First-principles data

[r²SCAN] Ca3P2Pt (space group Pnma, #62): volume of the unit cell (24 atoms) = 544.3 Å³, volume per atom = 22.68 Å³